Simulation summary

DFT (r2SCAN) predicts that MnOsO4 in Cmmm has a highest magnetic moment on any atom of 2.77 μB, a magnetisation μ0M of 0.26 T, a magnitude of the spin polarization at the Fermi level of 46 % and a ferromagnetic stabilization energy relative to the lowest competing magnetic order of 42 meV per magnetic atom. r²SCAN+rVV10 gives Cd7Te6Br2 in P-4m2 an E_exfol of 16.0 meV Å⁻².